At the r2SCAN with HSE06's shift level, amorphous Hf37Ta27Te36 oxide (remark: a learned potential made the glass) shows a calculated Tauc gap of 4.053 eV and a refractive index at 633 nm of 2.096.

At the r2SCAN with HSE06 band edges level, Si incorporated on the B sublattice in orthorhombic cesium tetrafluoroborate in Pnma, orthorhombic shows a zero phonon line (hole capture at charge 0) of 6.85 eV, a relaxation energy (hole capture at charge 0) of 3.60 eV, a mean phonon energy (hole capture at charge 0) of 47 meV, a lower bound on the Huang Rhys factor (hole capture at charge 0) of 75.9, a classical barrier to nonradiative capture (hole capture at charge 0) of 0.74 eV and an emission peak if radiative (hole capture at charge 0) of 3.25 eV.

At the HSE06 level, trigonal Ca₂TeF₂ in P3̄m1, trigonal shows a formation energy of -3.06 eV/atom.

At the r2SCAN+rVV10 level, hexagonal EuI₂F in P6₃/mmc, hexagonal shows a nearest neighbours (Eu–F) of 2.37 Å and a nearest neighbours (Eu–I) of 3.31 Å.

At the r2SCAN+rVV10 level, BiSbSe4 in P1 shows a calculated band gap of 0.38 eV.

When Sr2Nb2O7 (Cmc21) is measured, the refractive index is 2.06 (at 589 nm, least principal value). According to r2SCAN shifted to the HSE06 gap, orthorhombic strontium pyroniobate in Cmcm, orthorhombic has a refractive index at 589 nm (along a) of 2.13, a refractive index at 589 nm (along b) of 2.10 and a refractive index at 589 nm (along c) of 2.17.

According to r2SCAN+rVV10 with HSE06 band edges, WSSe monolayer (S side down)/Ti₂CCl₂ (remark: this method failed a lab check: a barrier's change between two contacts, against spectra) has an electron barrier of 0.733 eV and a hole barrier of 1.197 eV.

According to r2SCAN, monoclinic BiDyNa₂S₄ in P2/m, monoclinic (remark: 4f levels left out) has an energy above hull of 1 meV/atom, a density of 4.87 g/cm³ and a formation energy with spin-orbit coupling of -1.472 eV/atom.

According to r2SCAN shifted to the HSE06 gap, monoclinic Tc₂ZnSr₆O₁₂ in C2/m, monoclinic has a refractive index at long wavelengths of 2.61, an electronic permittivity of 6.82, a birefringence at long wavelengths of 1.123, a birefringence at 589 nm of 1.090, an onset of direct absorption at 1 per μm of 1.65 eV and a calculated onset above band gap of 0.18 eV.

According to HSE06, monoclinic MnLi₄SiO₆ in C2, monoclinic has a calculated least direct gap of 4.42 eV.

At the r2SCAN level, monoclinic Zr₂Sc₆N in C2/c, monoclinic (remark: metallic, and in good metals electrons carry most of the heat) shows a bulk over shear modulus of 1.76, a longitudinal sound speed of 5.78 km/s, a transverse sound speed of 3.29 km/s, a mean sound speed of 3.65 km/s, a Debye temperature of 390 K and a minimum lattice thermal conductivity of 0.88 W/(m K).

At the PBEsol level, Ca2CdZnTe2Se2 in Pmm2 (remark: doubtful) shows a mean electronic relative permittivity of 6.020 and a long-wavelength refractive index (mean over directions) of 2.454.

At the r2SCAN level, tetragonal GaRu₅Ti₄ in P4/mmm, tetragonal shows a nearest neighbours (Ti–Ru) of 2.60 Å and a nearest neighbours (Ru–Ga) of 2.63 Å.

According to r2SCAN with HSE06 band edges, antisite Hf on the Y sublattice in triclinic Hf₃Y₄O₁₂ in P1̄, triclinic (2i, frac. coords. 0.11 0.13 0.4, growth conditions minimizing the defect's E_form) has a formation energy with Fermi level at valence band top (charge +1) of -4.42 eV and a formation energy with Fermi level at valence band top (charge -1) of 5.87 eV.

At the r2SCAN level, triclinic V₁₆SnS₂₄ in P1̄, triclinic shows an energy above competing phases of 20 meV/atom.

At the r2SCAN level, orthorhombic Sn₃Fe in Cmce, orthorhombic shows a states at the Fermi level of 0.41 per eV per atom.

According to r2SCAN, trigonal ZnCdSr₂O₂S₂ in P3m1, trigonal (at a temperature of 300 K) has a frequency below which heat is carried (50%) of 51 cm-1 and a frequency below which heat is carried (90%) of 158 cm-1.

According to vdW-DF3-opt2, tetragonal TiHf₄N₅ in I4/m, tetragonal has a density of states within about 0.2 eV of the Fermi level of 0.371 states/eV per atom.

At the r2SCAN+rVV10 level, monoclinic La₂SbO₅ in Pc, monoclinic shows a density of 6.88 g/cm³, an energy above competing phases of 72 meV/atom and a cohesive energy of 6.17 eV/atom.

According to r2SCAN+rVV10, CaLaAuTe3 in C2/m has a mean Bader charge (Ca) of 1.49 e, a mean Bader charge (La) of 1.72 e, a mean Bader charge (Au) of -0.38 e and a mean Bader charge (Te) of -0.94 e.

According to r2SCAN with spin–orbit coupling, electrons in SmTiO3Cl in C2/m (remark: The electrons are so heavy that they may hop rather than move in bands, which the calculation assumes) has a Seebeck coefficient at 900 K (doping 1e+18 per cm³) of -804 μV/K, a Seebeck coefficient at 900 K (doping 1e+19 per cm³) of -606 μV/K, a Seebeck coefficient at 900 K (doping 1e+20 per cm³) of -407 μV/K and a Seebeck coefficient at 900 K (doping 1e+21 per cm³) of -206 μV/K.

In experiments on unstrained SnO2 (P42/mnm), the band gap is 3.6 eV (bulk). According to HSE06, rutile tin dioxide (uniaxial strain ε = +1.6% along [110]) has a calculated smallest direct gap of 2.833 eV, an energy relative to the unstrained cell of 3.399 meV/atom and a uniaxial stress, positive in tension of 5.539 GPa.

At the r2SCAN level, CeCoGe3 in I4mm shows an interband ε2 (3 eV) of 18 and an interband ε2 (5 eV) of 11.

According to r2SCAN with HSE06 band edges, interstitial As in chalcopyrite SnBeAs₂ has a unpaired electrons (charge +2) of 1, a unpaired electrons (charge +1) of 0.00, a unpaired electrons (charge 0) of 1 and a unpaired electrons (charge -1) of 0.00.

At the r2SCAN+rVV10 level, orthorhombic Rb₂TeSe₂ in Imm2, orthorhombic shows a nearest neighbours (Te–Se) of 2.81 Å and a nearest neighbours (Rb–Se) of 3.50 Å.

At the r2SCAN+rVV10 level, Cmcm ZrSi2(021) on P-3m1 Mg3Sb2(10-11) (remark: this method failed a lab check: work of separation) shows a work of separation of 0.83 J/m².

At the r2SCAN level, tetragonal NiDyB₄ in I4/mmm, tetragonal shows a formation energy of -0.65 eV/atom.

According to HSE06, C6H5Ag2BrO5S in P21/c has a calculated layer band gap of 3.81 eV.

At the r2SCAN+rVV10 level, amorphous Hf₀.₇₇Si₀.₂₃O₁.₂₄N₀.₅₀₇ (remark: a learned potential made the glass) shows a mean Born charge (Hf) of 4.85 e, a mean Born charge (N) of -2.92 e, a mean Born charge (O) of -2.47 e and a mean Born charge (Si) of 3.50 e.

At the DSH level, 3R-copper aluminum oxide shows an onset of strong absorption (10 per μm) of 4.962 eV, a reflectance at 589 nm of 12.01 %, a refractive index at 589 nm of 2.061, an extinction coefficient at 589 nm of 0.000, a refractive index at 193 nm of 2.114 and an extinction coefficient at 193 nm of 1.908.

According to r2SCAN with the coupling to phonons, trigonal Nb₅ScC₆ in P3̄m1, trigonal (spin-orbit: if heavy) has a Sommerfeld coefficient γ in r2SCAN, with any correction for spin-orbit coupling of 15.00 mJ/(mol K²).

According to r2SCAN, cubic CuHf₃ in Pm3̄n, cubic has a mean Bader charge (Hf) of 0.52 e and a mean Bader charge (Cu) of -1.55 e.